DFT results

With WC, we obtain for NiMnSb [I-4m2] (remark: not the ground state) a total moment μ_tot of 0.00 μB per formula unit.
With r²SCAN+rVV10, we obtain for CsTaS2 [P63/mmc] a net moment of 0.00 μB/formula unit.
Calculations on Sc3CAs [Cmcm] with r²SCAN+rVV10 yield a total magnetic moment of 0.00 μB/formula unit.
Calculations on ZnMg2O3 [Cmc21, No. 36] with HSEsol yield a total spin moment of 0.00 μB/formula unit.
Calculations on InCs2BTe5 [Pc, No. 7] with r²SCAN+rVV10 yield a net magnetic moment of 0.00 μB/formula unit.
With r²SCAN, we obtain for SrMg2Hg [Cmcm] a total spin moment of 0.00 μB/formula unit.
Calculations on Cu5Y6Ca3Si5 [Amm2, No. 38] with r²SCAN (remark: the magnetic order is undecided) yield a total magnetic moment of 0.23 μB per formula unit.
With r²SCAN, we obtain for Ga3AgTi5 [P63/mcm, No. 193] a total moment μ_tot of 1.40 μB per formula unit.